Computed values

Q: What does DFT-PBE give for BiCuSe$_{2}$ (space group R3m)?
A: The volume of the unit cell (hexagonal axes, 12 atoms) is 334.0 Å³ and the volume per atom is 27.83 Å³.

Task: estimate the hybrid DFT (HSE06) result for tavorite VPO$_{4}$F.
Answer: unit-cell volume 328.4 Å³ and number of formula units Z 4

Q: What does DFT-PBEsol give for Cd$_{5}$ZnS$_{2}$Te$_{4}$ (space group P3m1)?
A: The volume of the unit cell (Z = 1) is 357.6 Å³.

Task: estimate the r2SCAN+D3(BJ)-ATM result for Sn$_{2}$In (space group C2/m).
Answer: unit-cell volume 159.5 Å³ and number of formula units Z 2

Task: estimate the DFT-PBEsol result for SrTa2O6 (space group P4/mmm).
Answer: unit-cell volume (9 atoms) 123.2 Å³

Q: What does DFT (r2SCAN) give for Mg$_{2}$Ag$_{2}$SiO$_{5}$ (space group Ama2)?
A: The unit cell volume (160 atoms) is 2038 Å³ and the volume per atom is 12.74 Å³.

Task: estimate the EAM (force field) result for A15 Mo3Pt (space group Pm-3n).
Answer: volume of the conventional unit cell (Z = 2) 128.3 Å³

Task: estimate the DFT-PBEsol result for AgOs$_{2}$LiO$_{6}$ (space group R32).
Answer: cell volume (hexagonal axes, Z = 3) 316.6 Å³ and volume per atom 10.55 Å³

Task: estimate the DFT-PBE result for SbPbAsO$_{6}$ (space group P312).
Answer: cell volume 127.9 Å³, number of atoms in the cell 9 and volume per atom 14.21 Å³

Task: estimate the rev-vdW-DF2 result for Au$_{3}$Ho (space group Pmmn).
Answer: conventional cell volume (Z = 2) 155.7 Å³

Task: estimate the DFT (r2SCAN) result for Sc$_{2}$Sr$_{2}$O$_{5}$ (space group C2/m).
Answer: unit cell volume (18 atoms) 265.3 Å³ and volume per atom 14.74 Å³

Task: estimate the DFT (r2SCAN) result for TiZr$_{3}$O$_{8}$ (space group P$\bar{4}$3m).
Answer: conventional cell volume 130.9 Å³ and number of atoms in the cell 12

Q: What does DFT-PBE give for Cu2FeSnSe4 (space group Fmm2)?
A: The unit cell volume is 754.2 Å³, the number of formula units Z is 4 and the volume per atom is 23.57 Å³.

Q: What does DFT (r2SCAN) give for Cu$_{4}$Zr$_{3}$Si$_{2}$ (space group P$\bar{6}$2m)?
A: The unit cell volume is 138.4 Å³ and the number of formula units Z is 1.

Q: What does PET-OMAD-S (machine-learned potential) give for In$_{2}$B$_{2}$N$_{3}$Sb (space group Amm2) (remark: doubtful: it relaxed to a cell whose proportions differ from the given one's by over 8%)?
A: The unit cell volume (16 atoms) is 386.0 Å³.

Q: What does r2SCAN+D3(BJ) give for C$_{4}$H$_{4}$N$_{6}$S$_{5}$ (space group P2$_{1}$/c)?
A: The unit cell volume (Z = 4) is 940.1 Å³.

Q: What does DFT-PBE give for Sn$_{3}$Zr$_{3}$N$_{8}$ (space group R$\bar{3}$m)?
A: The volume of the conventional unit cell (hexagonal axes, Z = 3) is 573.1 Å³.

Task: estimate the r2SCANh result for TiAuCu$_{3}$Te$_{4}$ (space group P$\bar{4}$3m).
Answer: unit cell volume (Z = 1) 227.4 Å³ and volume per atom 25.27 Å³

Task: estimate the hybrid DFT (HSE06) result for W2IrNi (space group Pmm2).
Answer: volume of the conventional unit cell 55.85 Å³, number of formula units Z 1 and volume per atom 13.96 Å³

Q: What does optPBE-vdW give for C$_{3}$Ge$_{3}$Si$_{2}$ (space group Pmm2)?
A: The conventional cell volume is 118.3 Å³ and the number of formula units Z is 1.

Task: estimate the PET-OMAD-S (machine-learned potential) result for CuSr$_{2}$O$_{2}$Cl (space group R$\bar{3}$m).
Answer: conventional cell volume (hexagonal axes) 373.4 Å³, number of atoms in the cell 18 and volume per atom 20.74 Å³

Q: What does DFT (r2SCAN) give for Ta2CuRuNi2Ga2 (space group C222)?
A: The unit cell volume is 219.3 Å³ and the number of formula units Z is 2.

Task: estimate the DFT-PBEsol result for Al$_{12}$MoNb$_{2}$ (space group Cm).
Answer: cell volume 495.1 Å³ and number of formula units Z 2

Q: What does hybrid DFT (HSE06) give for SnSr$_{2}$S$_{4}$ (space group Ama2)?
A: The conventional cell volume (28 atoms) is 767.3 Å³ and the volume per atom is 27.40 Å³.